First-principles data

## trigonal intermetallic Nb$_{5}$W$_{4}$ (P$\bar{3}$m1), (01$\bar{1}$3) facet
the study of adsorption in HSE06+D4 (starting from r²SCAN's structures) results
adsorption energy of N by HSE06+D4: -3.24 eV
adsorption energy of O by HSE06+D4: -2.53 eV
adsorption energy of N less that of O by HSE06+D4: -0.709 eV

## tetragonal intermetallic Mg$_{4}$Pd (I4$_{1}$/a)
DFT-r2SCAN results
permittivity at 633 nm (ε1): -24
permittivity at 633 nm (ε2): 10

## orthorhombic SrY$_{2}$O$_{4}$ (strontium yttrium oxide) (Cmcm), vacant O site (VO), site 4c at 0 0.45 0.25, in the growth that favours it most
r²SCAN with HSE06 band edges results
remark: further charges may be stable
formation energy with Fermi level at valence band top (charge +2): -6.18 eV
formation energy with Fermi level at valence band top (charge +1): -3.24 eV
formation energy with Fermi level at valence band top (charge 0): 1.27 eV

## orthorhombic CsSnI$_{2}$Br (Pmmm), started as P21/m
optB86b-vdW results
computed band gap: 1.59 eV
experiment: CsSnI2Br (phase not stated): optical gap 1.37 eV (Tauc plot)

## orthorhombic SrMgSnSe$_{4}$ (strontium magnesium tin selenide) (Fdd2), on the r2SCAN+rVV10 structure
r²SCAN0 results
computed band gap: 3.80 eV
experiment: SrMgSnSe4 (orthorhombic): band gap 1.8 eV

## trigonal MgBe$_{2}$As$_{2}$ (magnesium beryllium arsenide) (P$\bar{3}$m1), at 300 K
DFT-r2SCAN results
lattice thermal conductivity: 12 W/(m K)
isotopically pure lattice thermal conductivity: 12 W/(m K)
lattice thermal conductivity in 100 nm grains: 8.5 W/(m K)
lattice thermal diffusivity: 5.2 mm²/s
isochoric heat capacity: 2.23 MJ/(m³ K)
heat capacity weighted anharmonic linewidth percent of frequency: 1.2

## hexagonal Ba$_{2}$Eu$_{3}$Si$_{7}$ (barium europium silicide) (P$\bar{6}$2m)
DFT-r2SCAN results
volume: 25.4 Å³/atom

## tetragonal intermetallic SrPdSn$_{3}$ (I4mm)
DFT-r2SCAN results
rms displacement along one axis at 0 K (Sr): 0.051 Å
rms displacement along one axis at 0 K (Pd): 0.041 Å
rms displacement along one axis at 0 K (Sn): 0.041 Å

## orthorhombic La$_{2}$PtCuGe$_{4}$ (lanthanum platinum copper germanide) (Amm2), (010) facet, 4.3 Å film
DFT-r2SCAN results
work function: 3.51 eV

## cubic LiCa$_{4}$B$_{3}$N$_{6}$ (Im$\bar{3}$m)
DFT-r2SCAN results
formation energy: -1.34 eV/atom

## rhombohedral Bi$_{6}$WO$_{12}$ (bismuth tungsten oxide) (R$\bar{3}$), Sn substitutional on Bi (SnBi), in the growth that favours it most
r²SCAN+rVV10 with HSE06 band edges results
formation energy with Fermi level at valence band top (charge +1): -0.58 eV
formation energy with Fermi level at valence band top (charge -1): 3.69 eV

## monoclinic Rh$_{6}$GeB$_{3}$ (P2$_{1}$/m)
DFT-r2SCAN results
plasma frequency: 2.29 eV
rms Fermi velocity: 1.91 ×10⁵ m/s
resistivity times mean free path: 20.4 ×10⁻¹⁶ Ω m²
lowest plasma frequency: 1.87 eV
highest plasma frequency: 2.92 eV
resistivity times mean free path along best axis: 13.2 ×10⁻¹⁶ Ω m²

## cubic ZnSe (110) on top of SiO$_{2}$ (100) [P4$_{1}$2$_{1}$2]
r²SCAN+rVV10 results
shortest distance across: 1.84 Å

## tetragonal Cu$_{2}$CdO$_{4}$ (copper cadmium oxide) (I4$_{1}$/a), (110) facet
DFT-r2SCAN results
surface energy: 1.39 J/m2

## orthorhombic CrTa$_{2}$O$_{5}$N (Pmn2$_{1}$)
r²SCAN+U results
quadrupole coupling size (Ta): 1374 MHz
highest NQR line (Ta): 292 MHz
field gradient Vzz (N): -2.82 ×10²¹ V/m²
field gradient's asymmetry (N): 0.18
quadrupole coupling size (N): 1.39 MHz
highest NQR line (N): 1.11 MHz

## rhombohedral intermetallic La$_{3}$Pd$_{4}$ (R$\bar{3}$), (10$\bar{1}$1) facet, Pd-terminated, with Pd and La beneath and, on the other side, Pd-terminated, with La and La beneath
DFT-r2SCAN results
mean surface energy: 1.09 J/m²
mean tensile surface stress averaged over directions: 1.1 N/m